First-principles data

Q: What does r²SCAN with HSE06 band edges give for Al on Ge's site in MgGeTeO6 (space group P-31c) (remark: further charges may be stable)?
A: The photoluminescence linewidth at 300 K for recombination of a conduction-band electron with the defect in charge state 0 is 0.74 eV.

Q: What does PET-MAD-S 1.6+D3(BJ) (machine-learned potential) give for Al2CuPSe2 (space group #119)?
A: The volume per atom is 20.9 Å^3/atom.

Task: estimate the r²SCAN+U result for NH4MoO6I (space group #33).
Answer: iodine 5p occupation number per atom 2.2, I 5p-band center vs. VBM (occupied states) -4.89 eV, oxygen 2p occupation number per atom 4.8 and O 2p-band center vs. VBM (occupied states) -2.14 eV

Task: estimate the r²SCAN result for CuRuTi4 (space group #123).
Answer: ρλ along the worst axis 31.9 ×10⁻¹⁶ Ω m²

Q: What does r²SCAN shifted to the HSE06 gap give for Ba2GeO4 (space group Pnma)?
A: The refractive index along the a axis at 589 nm is 1.75, the refractive index for 589 nm light polarised parallel to the b-axis is 1.76 and the refractive index along the c axis at 589 nm is 1.76.
When it is measured, the refractive index is 1.87 (orthorhombic, at 589 nm, greatest principal value).

Task: estimate the r²SCAN+U result for MnZnS2 (space group #156).
Answer: volume per atom 20.9 Å^3/atom

Task: estimate the r²SCAN result for HfNa2O3 (space group #62).
Answer: calculated electronic band gap 4.24 eV

Task: estimate the r²SCAN with spin–orbit coupling result for holes in Cs2SnI6 (space group Fm-3m) (remark: The undoped crystal's own electrons and holes change the coefficient by 10 μV/K or more up to 10¹⁸ per cm³ at 300 K, up to 10¹⁹ at 600 K and up to 10²⁰ at 900 K, and the second set's often at heavier doping and lower temperature too. Those values, of which some even have their sign reversed, hang on the gap, and on giving electrons and holes the same relaxation time. r2SCAN usually makes a gap too narrow. HSE06 gives these bands a gap of 0.64 eV).
Answer: maximum S²σ/τ at 300 K 8.6 ×10¹⁰ W/(m K² s), maximum S²σ/τ at 600 K 23 ×10¹⁰ W/(m K² s) and maximum S²σ/τ at 900 K 31 ×10¹⁰ W/(m K² s)